SnWO5 (Pm, no. 6) | CHGNet 0.3.0 (machine-learned potential) | volume of the unit cell: 99.14 Å³ | number of formula units Z: 1
Zr2CO (Pmma, no. 51) | rSCAN | volume of the unit cell: 100.1 Å³ | number of formula units Z: 2
La3Ge5 (Fdd2) | r2SCAN | volume of the unit cell: 1606 Å³ | number of atoms in the cell: 64 | volume per atom: 25.09 Å³
Ti2FeIr2PdTl2 (P-4m2, no. 115) | TM | volume of the unit cell: 125.0 Å³ | number of formula units Z: 1
sodium superoxide (Pnnm, no. 58) | r2SCAN | volume of the unit cell (6 atoms): 78.96 Å³
potassium zirconate (C2/m, no. 12) | r²SCAN+rVV10 | volume of the unit cell (24 atoms): 365.8 Å³
Al4As3P (P-43m, no. 215) | PET-OMat-S+D3(BJ) (machine-learned potential) | volume of the unit cell (8 atoms): 176.8 Å³
AgBiTeCl2 (Cmcm, no. 63) | SevenNet-l3i5+D3(BJ) (machine-learned potential) | volume of the unit cell: 556.8 Å³ | number of formula units Z: 4
Tl2Mg3Se4 (Ibam, no. 72) | r²SCAN+rVV10 | volume of the unit cell (Z = 4): 989.3 Å³
Ta6AgAu3 (Amm2, no. 38) | PET-OMAD-S (machine-learned potential) | volume of the unit cell (Z = 2): 343.5 Å³
BeZnS2 (R3m) | PBEsol | volume of the unit cell (hexagonal axes, Z = 3): 199.9 Å³
BaSrTiSnO6 (Pmmm, no. 47) | MACE-MPA-0 (machine-learned potential) | volume of the unit cell (10 atoms): 134.2 Å³
MoSeTe (P-3m1, no. 164) | PET-OMat-S+D3(BJ) (machine-learned potential) | volume of the unit cell (Z = 2): 131.9 Å³
ScInN2 (R-3m, no. 166) | PBEsol | volume of the unit cell (hexagonal axes): 142.1 Å³ | number of formula units Z: 3
ScSi2NbTe8 (Cm, no. 8) | PBEsol | volume of the unit cell: 650.0 Å³ | number of atoms in the cell: 24
Zr2TiNi2Pd2As4 (Pm, no. 6) | r2SCAN | volume of the unit cell: 181.5 Å³ | number of atoms in the cell: 11
Zn3CoO4 (Pmc21, no. 26) | r²SCAN+U | volume of the unit cell: 189.6 Å³ | number of atoms in the cell: 16 | volume per atom: 11.85 Å³
Mg2O(CN2) (P-4m2) | r²SCAN+rVV10 | volume of the unit cell (Z = 1): 77.16 Å³
Ni2HfGe2 (I4/mmm) | r2SCAN | volume of the unit cell (Z = 2): 144.0 Å³
L21 ZrRu2Sn | LDA | volume of the unit cell (Z = 4): 259.1 Å³ | volume per atom: 16.19 Å³
BaCuSbSe3 (Ama2, no. 40) | r2SCAN | volume of the unit cell (Z = 4): 633.1 Å³ | volume per atom: 26.38 Å³
potassium astatide (P63/mmc, no. 194) | HSE06 | volume of the unit cell (Z = 2): 243.9 Å³
tin ditelluride (I4/mmm, no. 139) | r²SCAN+rVV10 | volume of the unit cell: 376.9 Å³ | number of formula units Z: 4
Ga2AlAs3 (I-4m2) | PBEsol | volume of the unit cell: 273.2 Å³ | number of formula units Z: 2
scandium niobate (Cmmm, no. 65) | PET-OMat-S (machine-learned potential) | volume of the unit cell: 147.7 Å³ | number of formula units Z: 2 | volume per atom: 12.31 Å³
delafossite CuRhO2 (R-3m) | PBEsol | volume of the unit cell (hexagonal axes): 138.6 Å³ | number of atoms in the cell: 12 | volume per atom: 11.55 Å³
Co2BeAl (Fm-3m, no. 225) | PBEsol | volume of the unit cell: 159.4 Å³ | number of formula units Z: 4
CsRbHgTe (P4/nmm, no. 129) | PET-OMAD-S (machine-learned potential) | volume of the unit cell (8 atoms): 322.3 Å³
Re3Fe3Ga2 (Pmmm) | PBEsol | volume of the unit cell (8 atoms): 105.3 Å³
GeSi11 (Pmm2, no. 25) | GFN1-xTB (tight binding) | volume of the unit cell: 266.0 Å³ | number of atoms in the cell: 12
AgScSeTe (R3m) | PET-OMat-S+D3(BJ) (machine-learned potential) | volume of the unit cell (hexagonal axes): 293.5 Å³ | number of atoms in the cell: 12
InBSb2 (P3m1, no. 156) | PBEsol | volume of the unit cell (4 atoms): 101.2 Å³